r2SCAN+rVV10 predicts that C11H10N4 (#2) has a distance to the convex hull of 221 meV/atom, an atomization energy per atom of 5.07 eV atom⁻¹ and a calculated density of 1.47 g/cm^3. r2SCAN+rVV10 predicts that C2H4N6O (#34) has a distance to the convex hull of 312 meV/atom, an atomization energy per atom of 4.39 eV atom⁻¹ and a calculated density of 1.72 g/cm^3. r2SCAN+rVV10 gives Rb6Au3BrCl2 (C2/m) a distance to the convex hull of 64 meV/atom, an atomization energy per atom of 2.87 eV atom⁻¹, a calculated density of 4.52 g/cm^3 and a ΔE_f with SOC of -1.122 eV atom⁻¹. r2SCAN+rVV10 predicts that C15H14N2O2 (#2) has a distance to the convex hull of 228 meV/atom, an atomization energy per atom of 5.06 eV atom⁻¹ and a calculated density of 1.38 g/cm^3. r2SCAN+rVV10 gives AuPS2 (Cm) a distance to the convex hull of 18 meV/atom, an atomization energy per atom of 3.53 eV atom⁻¹, a calculated density of 5.60 g/cm^3 and a ΔE_f with SOC of -0.153 eV atom⁻¹. r2SCAN+rVV10 gives C17H19ClN2O (#2) a distance to the convex hull of 214 meV/atom, an atomization energy per atom of 4.82 eV atom⁻¹ and a calculated density of 1.38 g/cm^3. DFT-r2SCAN predicts that CuMnScSe3 (#11) has a distance to the convex hull of 81 meV/atom, an atomization energy per atom of 4.22 eV atom⁻¹ and a calculated density of 5.50 g/cm^3. DFT-r2SCAN gives SrTa2N4 (#63) a distance to the convex hull of 3 meV/atom, an atomization energy per atom of 6.57 eV atom⁻¹, a calculated density of 9.57 g/cm^3 and a ΔE_f with SOC of -1.301 eV atom⁻¹.